Calculated properties

Task: estimate the r2SCAN result for Y2HfZrN2O4 (C2).
Answer: conduction-band effective mass 0.63 m_e

Task: estimate the HSE06 result for the (01-1) surface plane of BaSi7P10 (P1) (P-terminated, with Si and P beneath, from the bulk band edges).
Answer: valence band maximum below the vacuum level 5.13 eV

Q: What does r2SCAN give for Sn2PtIr (P-3m1)?
A: The Ir 5d PDOS per atom integrated over occupied states is 8.2, the occupied Ir 5d band center relative to the Fermi level is -2.72 eV, the Pt 5d PDOS per atom integrated over occupied states is 9.0, the occupied Pt 5d band center relative to the Fermi level is -3.73 eV, the Sn 5s PDOS per atom integrated over occupied states is 1.4 and the occupied Sn 5s band center relative to the Fermi level is -7.84 eV.

Task: estimate the r2SCAN result for Pd8Cu2Si (C2/m).
Answer: E_f -0.21 eV per atom